Computed values

formula  space group  functional  result
PbSnS3  Cmcm, no. 63  HSE12+SOC  cell volume 475.6 Å³; number of atoms in the cell 20; volume per atom 23.78 Å³
HfVW  P3m1  MACE-MPA-0 (machine-learned potential)  cell volume (3 atoms) 51.30 Å³; volume per atom 17.10 Å³
4H diamond (C)  P63/mmc  DFT (PBE)  cell volume 45.64 Å³; number of atoms in the cell 8
ZnCd3Te3S  Cm, no. 8  DFT (PBEsol)  cell volume (16 atoms) 478.2 Å³; volume per atom 29.89 Å³
Cu2BeCl4  I-42m, no. 121  r2SCAN meta-GGA  cell volume 280.4 Å³; number of atoms in the cell 14
NbFeH3  Cmcm  r2SCAN meta-GGA  cell volume (Z = 4) 146.4 Å³
KRbGeI4  Cmcm, no. 63  PET-MAD-S 1.6+D3(BJ) (machine-learned potential)  cell volume 1204 Å³; number of atoms in the cell 28; volume per atom 43.00 Å³
Cs2MnF5  P4/mmm, no. 123  r2SCAN meta-GGA  cell volume 173.3 Å³; number of formula units Z 1
TaS4  P4/mcc  r2SCAN meta-GGA  cell volume 187.7 Å³; number of atoms in the cell 10; volume per atom 18.77 Å³
TaMoCSi  R3m, no. 160  r2SCAN meta-GGA  cell volume (hexagonal axes) 162.7 Å³; number of formula units Z 3
LaNi2Sb2  P4/nmm, no. 129  r²SCAN+rVV10  cell volume 199.9 Å³; number of atoms in the cell 10
In2P2S2TeSe5  P1, no. 1  PET-OMAD-S+D3(BJ) (machine-learned potential)  cell volume 300.4 Å³; number of formula units Z 1
Sn3ReS8  P-6m2, no. 187  PBE+D3(BJ)  cell volume (Z = 1) 247.5 Å³; volume per atom 20.62 Å³
TlLu2AuSe4  R-3m, no. 166  r²SCAN+rVV10  cell volume (hexagonal axes, 24 atoms) 606.0 Å³
BaLa2Co  R-3m, no. 166  r2SCAN meta-GGA  cell volume (hexagonal axes, 12 atoms) 452.5 Å³; volume per atom 37.71 Å³
Sc2Sn3N4  P2_1/m, no. 11  r²SCAN+rVV10  cell volume 270.9 Å³; number of formula units Z 2
ScB2N3  C2/m, no. 12  DFT (PBE)  cell volume 219.1 Å³; number of atoms in the cell 24
Sc3GeTe2  Immm, no. 71  HSE06 hybrid DFT  cell volume 286.0 Å³; number of atoms in the cell 12
K2MgHfS4  P2/m, no. 10  r²SCAN+rVV10  cell volume (8 atoms) 180.2 Å³
LaAgZnSb2  P3m1, no. 156  DFT-LDA  cell volume (Z = 1) 126.8 Å³
YSc2Rh4Zn  R-3m, no. 166  r2SCAN meta-GGA  cell volume (hexagonal axes) 395.5 Å³; number of atoms in the cell 24
TaSnPt2Te8  P2/m  rev-vdW-DF2  cell volume (Z = 1) 333.6 Å³; volume per atom 27.80 Å³
K2S2O4ClF  Pm, no. 6  DFT (PBEsol)  cell volume 202.0 Å³; number of formula units Z 1
rock-salt HfN  Fm-3m  DFT-LDA  cell volume (Z = 4) 89.22 Å³
TaS2  P6_3/mmc, no. 194  r2SCAN meta-GGA  cell volume (6 atoms) 123.1 Å³
Cs2SeF6  Fm-3m, no. 225  r²SCAN+rVV10  cell volume (36 atoms) 720.0 Å³; volume per atom 20.00 Å³
PtAg2Au2  Cm, no. 8  PET-OMAD-S (machine-learned potential)  cell volume 163.2 Å³; number of formula units Z 2
Mo3B4  Immm, no. 71  DFT (PBEsol)  cell volume (Z = 2) 132.8 Å³
NbO2F  I-4, no. 82  r2SCAN meta-GGA  cell volume 478.1 Å³; number of atoms in the cell 32
Ru  -  MACE-MPA-0 (machine-learned potential)  cell volume 27.73 Å³; number of atoms in the cell 2; volume per atom 13.86 Å³
Nb  Im-3m  r2SCAN meta-GGA  cell volume 36.59 Å³; number of atoms in the cell 2
Ga2AlSb3  Cm, no. 8  r2SCAN meta-GGA  cell volume 697.4 Å³; number of atoms in the cell 24